* Hf₃ZrC₃N (Pmmm, #47): r2SCAN volume of the conventional unit cell 98.88 Å³, number of atoms in the cell 8
* ZnRh₂Se₄ (Fd3̄m, #227): r2SCAN cell volume V 1142 Å³, number of formula units Z 8
* Na2SrUBr8 (P2/m): r²SCAN+U volume of the conventional unit cell 421.2 Å³, number of atoms in the cell 12
* YB₂C₄ (Cmmm, #65): r2SCAN conventional cell volume (Z = 2) 142.5 Å³, volume per atom 10.18 Å³